DFT results

InGeGaTe3 [P3m1]; SevenNet-0 (machine-learned potential); cell volume V (6 atoms) 176.6 Å³
NOZr$_{3}$ [#148]; r²SCAN+SOC; conventional cell volume (hexagonal axes, Z = 6) 432.7 Å³